DFT results

Formula	Symmetry	System	Method	Energy difference ΔE with respect to the Pm arrangement having 46% dissimilar-atom pairs [meV/atom]
Al4NP2Sb	Amm2	Pm order with 62% unlike pairs	PET-OMAD-S (machine-learned potential)	25.57